Calculated properties

DFT (LDA) predicts that TaFe (Pm3̄m, No. 221) has a total magnetic moment of 0.82 μB/formula unit. r²SCAN+D3 gives perovskite strontium hafnium sulfide (Pnma, No. 62) a total magnetic moment of 0.00 μB/formula unit.